Simulation summary

formula & symmetry & theory & result \\
\hline
cubic Ti$_4$O & No. 221 & PBEsol+DMFT & γ 11.245 mJ/(mol K²) \\
AgIrS2 & P21/m & DFT-r2SCAN & vibrational entropy S$_{vib}$ at T = 50 K 19.2 J/(mol K); vibrational entropy S$_{vib}$ at T = 100 K 44.4 J/(mol K); vibrational entropy S$_{vib}$ at T = 200 K 88.4 J/(mol K); vibrational entropy S$_{vib}$ at T = 298 K 121.2 J/(mol K); vibrational entropy S$_{vib}$ at T = 600 K 186.4 J/(mol K); vibrational entropy S$_{vib}$ at T = 1000 K 236.4 J/(mol K) \\